DFT results

With DFT (LDA), we obtain for C₅H₈F₄N₂O in C2/c, monoclinic (+1.5% biaxial strain parallel to (001)) a calculated smallest valence-to-conduction band gap at the same k-point of 3.963 eV.